Simulation summary

With rVV10, we obtain for a sheet of AuNbS3 (P21/m) (2 layers) a cleavage energy of 0.47 J/m².
Calculations on a sheet of Hf2SnS6 (P-31m) (3 layers) with rVV10 yield a cleavage energy of 0.37 J/m².
Calculations on an atomically thin sheet of monoclinic InSe2 (C2/m) (layer number N = 1) with rVV10 yield a cleavage energy of 0.40 J/m².
Calculations on an atomically thin sheet of tetragonal Ni5AsTe2 (I4/mmm) (number of layers: 2) with r2SCAN+D3(BJ) yield a cleavage energy of 0.59 J/m².
With HSE06+D3, we obtain for a sheet of As2SSe2 (R-3m) (2 layers) a cleavage energy of 0.26 J/m².
With HSE06+D3, we obtain for a sheet of PdSnS4 (P2/m) (2 layers) a cleavage energy of 0.28 J/m².
Calculations on an atomically thin sheet of triclinic TiS2I2 (P-1) (number of layers: 2) with rVV10 yield a cleavage energy of 0.31 J/m².
With r2SCAN+D3(BJ), we obtain for a sheet of VPdTe4 (Cm) (1 layer) a cleavage energy of 0.47 J/m².